Sr4ZnAu in No. 123 was studied in HSE06, where its cell volume (Z = 1) equals 242.5 Å³.